Computed values

Fr3H2Br (No. 164) was studied in r2SCAN+rVV10, where its average QTAIM charge of Fr equals 0.79 e, its average QTAIM charge of H equals -0.76 e and its average QTAIM charge of Br equals -0.83 e.
Nb3Mn2Co7 (No. 166) was studied in r²SCAN, where its magnetic moment at the Mn site equals 3.06 Bohr magnetons.